First-principles data

| compound | symmetry | method | ΔEf [eV per atom] |
|---|---|---|---|
| K4AgBr5 | I4 | r2SCAN+rVV10 | -1.6 |